Within DFT-r2SCAN, MgNiGe2O6 (R3) (remark: the magnetic order is undecided) is found to have a magnetic moment of 0.20 μB/atom.
Within DFT-r2SCAN, CuTcN2 (P-6m2) is found to have a magnetic moment of 0.00 μB/atom.
W₈Ba₈C₁₅ (No. 1) was studied in r²SCAN+rVV10 (remark: the magnetic order is undecided), where its magnetic moment equals 0.01 μB/atom.
Within DFT-PBEsol, Ni₄PtFe (No. 12) is found to have a magnetic moment of 0.94 μB/atom.
Within DFT-r2SCAN, Zr₃ScN (No. 31) is found to have a magnetic moment of 0.00 μB/atom.
Within PBE+U, Fe₂Cr₁₅Gd₂ (No. 166) is found to have a magnetic moment of 1.00 μB/atom.
Within r²SCAN+rVV10, Y₂EuSe₃ (No. 164) is found to have a magnetic moment of 1.17 μB/atom.
C12H24MnN6O2S4 (P21/c) was studied in r²SCAN+rVV10, where its magnetic moment equals 0.10 μB/atom.
Within r²SCAN+SOC, L12 NiPt₃ (remark: doubtful) is found to have a magnetic moment of 0.43 μB/atom.
Within r²SCAN+D4, GeSb4Se4 (P3m1) is found to have a magnetic moment of 0.00 μB/atom.
Co₂Zr₃Ge₃ (No. 63) was studied in DFT-r2SCAN, where its magnetic moment equals 0.00 μB/atom.
MnMo₂WB₄ (No. 38) was studied in DFT-r2SCAN, where its magnetic moment equals 0.30 μB/atom.
SnFeBi₂O₆ (No. 14) was studied in r²SCAN+U, where its magnetic moment equals 0.00 μB/atom.
Ba2CoNi3Si4 (P-4m2) was studied in DFT-PBEsol, where its magnetic moment equals 0.00 μB/atom.
Sn₂Hf₃C₂ (No. 164) was studied in DFT-PBEsol, where its magnetic moment equals 0.00 μB/atom.
MgBa₄Li₄B₃₀ (No. 83) was studied in DFT-r2SCAN, where its magnetic moment equals 0.00 μB/atom.
Within r²SCAN+rVV10, Ni₂Te (No. 63) (remark: the magnetic order is undecided) is found to have a magnetic moment of 0.00 μB/atom.
Within DFT-r2SCAN, Ba2Sc2Mg15 (R-3m) is found to have a magnetic moment of 0.09 μB/atom.
Al₇Ta₂Sc₇ (No. 42) was studied in DFT-r2SCAN, where its magnetic moment equals 0.00 μB/atom.
Pt₈La₂As (No. 38) was studied in DFT-r2SCAN, where its magnetic moment equals 0.00 μB/atom.
Within r²SCAN+U, Mo₂Sr₃O₇ (No. 71) is found to have a magnetic moment of 0.00 μB/atom.
calcium thioaluminate (CaAl₂S₄) (No. 164) was studied in r²SCAN+rVV10, where its magnetic moment equals 0.00 μB/atom.
Within r²SCAN+rVV10, BiCe₂Te (No. 123) (remark: the magnetic order is undecided) is found to have a magnetic moment of 0.00 μB/atom.
Within mTASK, Ce2S2Te (P-3m1) is found to have a magnetic moment of 0.40 μB/atom.